Compound; Symmetry; Method; Result
monoclinic lithium hexafluorovanadate(III); -; HSE06; magnitude of the largest V magnetic moment within atomic spheres 1.53 μB
monoclinic Ba2 Cu5 F14; C2/c, monoclinic; HSE06; magnitude of the largest Cu magnetic moment within atomic spheres 0.82 μB